MgMoO4·H2O (P-1, #2) was studied in r²SCAN, where its vibrational free energy at 50 K equals 126 meV atom⁻¹, its vibrational free energy at 100 K equals 124 meV atom⁻¹, its vibrational free energy at 200 K equals 116 meV atom⁻¹, its vibrational free energy at 298 K equals 102 meV atom⁻¹, its vibrational free energy at 600 K equals 26 meV atom⁻¹ and its vibrational free energy at 1000 K equals -123 meV atom⁻¹.
Within r2SCAN+rVV10 with HSE06 band edges, trigonal MgI2(0001) covered by cubic Li2Se(111) is found to have a valence band offset of Li2Se with respect to MgI2 of 2.19 eV and a conduction band offset of Li2Se with respect to MgI2 of 1.73 eV.